- Mg₂Fe₂Ti₂VO₂₄P₅ in P1: r²SCAN+U net moment 0.00 μB/formula unit
- Bi₂AuNa₆ in P6₃/mcm: DFT (r2SCAN) total magnetic moment 0.00 μB/formula unit